Simulation summary

1. PrSCl [P21/c]: r2SCAN+rVV10 unit cell volume 331.0 Å³, number of formula units Z 4
2. HgZnS2 [P63mc]: PET-OMat-S (machine-learned potential) unit cell volume 187.4 Å³, number of atoms in the cell 8
3. Na$_2$AuSn [F$\bar{4}$3m]: PET-OMAD-S (machine-learned potential) unit cell volume 332.8 Å³, number of atoms in the cell 16, volume per atom 20.80 Å³
4. Zr4GaCdC2 [P-6m2]: SevenNet-l3i5 (machine-learned potential) unit cell volume 143.9 Å³, number of formula units Z 1
5. HfSnO4 [Cmmm]: MACE-MPA-0 (machine-learned potential) unit cell volume 152.3 Å³, number of atoms in the cell 12
6. CaIn [Pm$\bar{3}$m]: MACE-MPA-0 (machine-learned potential) unit cell volume (2 atoms) 57.89 Å³, volume per atom 28.95 Å³
7. BaSrBiInO6 [F-43m]: r2SCAN+rVV10 unit cell volume 586.4 Å³, number of atoms in the cell 40
8. MgLaGa$_2$ [P4/mmm]: HSE unit cell volume 93.21 Å³, number of atoms in the cell 4